Simulation summary

La2Pt6ZnP in Pmmn by DFT (r2SCAN) → perceptual lightness L* 77, CIELAB a* 0.00, b* 3, CIE 1976 a,b chroma 3
BaAu2Zn3 in C2/m by DFT (r2SCAN) → perceptual lightness L* 86, CIELAB a* -1, b* 5, CIE 1976 a,b chroma 5
YPtIn5 in P4/mmm by DFT (r2SCAN) → perceptual lightness L* 83, CIELAB a* -3, b* 3, CIE 1976 a,b chroma 4
Ca2MgPt2Sn3 in Cm by DFT (r2SCAN) → perceptual lightness L* 76, CIELAB a* 2, b* -1, CIE 1976 a,b chroma 2
Ti4MnCo in P4/mmm by DFT (r2SCAN) → perceptual lightness L* 79, CIELAB a* -1, b* 4, CIE 1976 a,b chroma 4
LaRuSn in C2/m by DFT (r2SCAN) → perceptual lightness L* 75, CIELAB a* 0.00, b* 6, CIE 1976 a,b chroma 6
La2Cu2Sn3 in Cmcm by DFT (r2SCAN) → perceptual lightness L* 77, CIELAB a* 2, b* 1, CIE 1976 a,b chroma 2
Ca3Al2Ge4 in C2/m by DFT (r2SCAN) → perceptual lightness L* 77, CIELAB a* 0.00, b* 1, CIE 1976 a,b chroma 1